1. glassy AlN, point defect P$_{Al}$, averaged over sites: HSE06 hybrid DFT (remark: this method failed its lab check in oxides; a learned potential made the glass; only 3 of 6 sites gave a value) effective U for charge state 0 1.61 eV
2. glassy Sc$_2$O$_3$, point defect H$_{i}$, averaged over sites: HSE06 hybrid DFT (remark: this method failed its lab check; a learned potential made the glass) effective U for charge state 0 -2.68 eV